formula; symmetry; method; remark; result
CaH4O2BrCl; Cm; AM05; -; "unit-cell volume (18 atoms) 319.9 Å³; volume per atom 17.77 Å³"
Na2Mn2AsSb; P4mm; PET-OMat-S (machine-learned potential); doubtful: it relaxed to a cell whose proportions differ from the given one's by over 8%; "unit-cell volume 121.6 Å³; number of formula units Z 1"
intermetallic Sc5Ga3; P6_3/mcm; rVV10; -; unit-cell volume (Z = 2) 338.2 Å³
LaPd2Sn; R-3m; optB86b-vdW; -; unit-cell volume (hexagonal axes, 12 atoms) 263.3 Å³
tin silicide (SnSi3); Cm; DFT (PBEsol); -; "unit-cell volume 370.9 Å³; number of formula units Z 4; volume per atom 23.18 Å³"
BaPdS2; Cmcm; r2SCAN+U; -; "unit-cell volume 413.8 Å³; number of atoms in the cell 16"
AcAgAlNbO6; R3; r2SCAN meta-GGA; -; "unit-cell volume (hexagonal axes, Z = 3) 356.4 Å³; volume per atom 11.88 Å³"
iridium rhenium oxide (IrReO6); R-3; r2SCAN meta-GGA; -; "unit-cell volume (hexagonal axes) 288.5 Å³; number of formula units Z 3"
Al5O6(BO3); Cmc2_1; r2SCAN meta-GGA; -; "unit-cell volume 655.2 Å³; number of formula units Z 4; volume per atom 10.92 Å³"
C5As4; R3c; r2SCAN+D4; -; "unit-cell volume (hexagonal axes, Z = 6) 1224 Å³; volume per atom 22.66 Å³"
Si3C2Ge; Cm; DFT (PBEsol); -; "unit-cell volume 316.9 Å³; number of formula units Z 4"
calcium germanide (Ca5Ge3); I4/mcm; DFT (PBE); -; "unit-cell volume 886.7 Å³; number of formula units Z 4; volume per atom 27.71 Å³"
titanium nickel silicide (TiNiSi4); F222; r2SCAN+rVV10; -; unit-cell volume (24 atoms) 311.6 Å³
barium strontium scandium telluride (BaSrSc2Te6); Cm; optB88-vdW; -; "unit-cell volume 754.2 Å³; number of formula units Z 2"
MnCo2Pd; P3m1; r2SCAN meta-GGA; -; "unit-cell volume 51.84 Å³; number of atoms in the cell 4; volume per atom 12.96 Å³"
InMoO3; C2/m; r2SCAN+rVV10; -; unit-cell volume (Z = 4) 317.0 Å³